Computed values

Crystal	Symmetry	System	Functional	Remark	Result
KCuO2	Pmmm	-	HSE06	-	calculated direct gap E_g^dir 2.95 eV
C24H22Cu2I2N4	P-1	-	r²SCAN+rVV10	-	bulk modulus K 14 GPa
ZnCd3S2Te2	Fmm2	-	LDA+U	-	average volume per atom 26.5 Å3/atom
LaCrRh6	P4/mmm	-	HSE06	-	second-order elastic constant C33 260.5 GPa; second-order elastic constant C44 86.38 GPa; ν_VRH 0.302; longitudinal sound velocity v_l (polycrystalline) 5.276 km/s; transverse sound velocity v_t of the polycrystalline aggregate 2.812 km/s; Debye temperature (elastic) 378.8 K
Mg3N2	P63/mmc	-2.25% (0001) biaxial strain	PBEsol	-	average volume per atom 12.1 Å3/atom
Cu2GeSSe2	Cmc21	-	PET-OMat-S (machine-learned potential)	-	bulk modulus K 63 GPa
PbMg3SeTe3	Pmm2	-	HSE06	-	calculated electronic band gap 1.90 eV
Ba6PtP2	C2/m	-	r²SCAN+rVV10	-	phosphorus electric field gradient (EFG) asymmetry parameter 0.14
ReGaSi	P4/nmm	-	r²SCAN+SOC	The undoped crystal's own electrons and holes change the coefficient by 10 μV/K or more up to 10¹⁸ per cm³ at 300 K, up to 10¹⁹ at 600 K and up to 10²⁰ at 900 K, and the second set's often at heavier doping and lower temperature too. Those values hang on the gap, and on giving electrons and holes the same relaxation time. HSE06 gives these bands a gap of 0.63 eV	intrinsic a-axis conductivity normalised by the relaxation time τ at room temperature 0.022 ×10¹⁸ per Ω m s; intrinsic a-axis conductivity normalised by the relaxation time τ at 600 K 0.81 ×10¹⁸ per Ω m s; intrinsic a-axis conductivity normalised by the relaxation time τ at 900 K 3.4 ×10¹⁸ per Ω m s; intrinsic c-axis conductivity normalised by the relaxation time τ at room temperature 0.0085 ×10¹⁸ per Ω m s; intrinsic c-axis conductivity normalised by the relaxation time τ at 600 K 0.39 ×10¹⁸ per Ω m s; intrinsic c-axis conductivity normalised by the relaxation time τ at 900 K 1.9 ×10¹⁸ per Ω m s
C12H18Mn3N4O18	P-1	-	r²SCAN+U+rVV10	-	E_form -0.95 eV atom⁻¹
Mg6LaSc	P4/mmm	-	WC	-	DOS within ~0.2 eV of E_F 0.562 states/eV per atom
Cs4CaMg3F12	R-3m	-	r²SCAN	-	averaged Cs self-IFC 45 N/m; averaged Ca self-IFC 147 N/m; averaged Mg self-IFC 198 N/m; averaged F self-IFC 86 N/m
Li3RhO4	Cmmm	+1% (010) biaxial strain	r²SCAN+D3(BJ)	-	average volume per atom 8.7 Å3/atom
Y2AuZnSi2	P-6m2	-	HSE06	-	lowest optical phonon frequency at Γ (imaginary shown as negative) 77.29 cm-1
Fe3S	I-4	-	r²SCAN	-	net magnetization 2.10 μB per atom
NdCd(111) on top of CoSn(0001)	-	-	r²SCAN+rVV10	-	work of interfacial separation 3.10 J/m^2; closest atomic contact across the interface 2.62 Å; Φ(film) − Φ(substrate) -0.792 eV
Ba3Al2Sn2	Immm	-	BEEF-vdW	-	DOS within ~0.2 eV of E_F 0.369 states/eV per atom
HgCd2Te3	Cmc21	Te on Cd's site	r²SCAN+rVV10 with HSE06 band edges	-	zero-phonon line for electron capture in charge state +1 0.86 eV; lattice reorganization energy λ (e⁻ capture, initial q = +1) 0.57 eV; average phonon energy ⟨ħω⟩ for electron trapping at a defect of charge +1 10 meV; lower bound on the electron–phonon coupling strength (Huang–Rhys S) for electron capture at defect charge +1 57.6; classical barrier for nonradiative electron capture in the +1 charge state 0.04 eV
MnRhIr3	Cm	-	r²SCAN	-	G 171 GPa; Young's modulus of elasticity 426 GPa; lateral contraction ratio ν 0.25; density 17.5 g/cm^3; incompressibility K 279 GPa; universal elastic anisotropy (A_U) 0.34
Al2TaC2	Immm	at p = 1.5 GPa	r²SCAN	-	average volume per atom 11.8 Å3/atom
zinc-blende GaSb	F-43m	Mg_Ga	DD-RSH-CAM	-	transition level ε(0/−) measured from the VBM 0.02 eV; transition level ε(0/−) measured down from the CBM 0.96 eV
KNaGa2Si2	P4mm	-	LAK	doubtful: it includes the strain energy of another functional's geometry	E_form -0.03 eV atom⁻¹
Ga2B2As3Sb	P3m1	-	rSCAN	-	DOS within ~0.2 eV of E_F 0.156 states/eV per atom
Mg4PuN5	I4/m	-	r²SCAN	-	in-plane (ab) electron effective mass 4.7 m_0; electron effective mass along c 1.5 m_0
monoclinic CdSiO3	-	-	r²SCAN	-	mean Bader effective charge Q_B of Cd 1.40 e; mean Bader effective charge Q_B of Si 3.32 e; mean Bader effective charge Q_B of O -1.57 e
SrPd2Ag3	P6/mmm	-	r²SCAN	-	EFG tensor eigenvalue V_zz for Sr 7.24 ×10²¹ V/m²; strontium electric field gradient (EFG) asymmetry parameter 0.00; absolute value of the nuclear quadrupole coupling constant of strontium 53.4 MHz; frequency of the uppermost Sr NQR line 8.90 MHz; EFG tensor eigenvalue V_zz for Pd -4.92 ×10²¹ V/m²; palladium electric field gradient (EFG) asymmetry parameter 0.00
Hf2ZnN	R-3m	-	HSE06	-	E_form -0.99 eV atom⁻¹
Nb2Mn3Al	P4/mmm	-	r²SCAN	-	net magnetization 0.95 μB per atom
FeSnPb	Ima2	spins ferromagnetic	BLYP	-	calculated electronic band gap 0.00 eV
InSb(P2O7)2	Pna21	-	r²SCAN shifted to the HSE06 gap	-	threshold energy for direct absorption of 1 per micrometer 5.71 eV; calculated energy difference ΔE (absorption onset minus band gap) 0.39 eV; threshold energy for direct absorption of 10 per micrometer 6.40 eV; direct optical absorption coefficient α at λ = 589 nm 0.00 per μm; ideal PCE at 0.5 μm absorber thickness (direct transitions only) 0.0 %
LiAsF6	R-3	Vac_Li	r²SCAN with HSE06 band edges	further charges may be stable	spectral width of the emission at room temperature (e⁻ capture, initial q = 0) 0.95 eV
YTe2	P4/nmm	-	WC	-	calculated electronic band gap 0.00 eV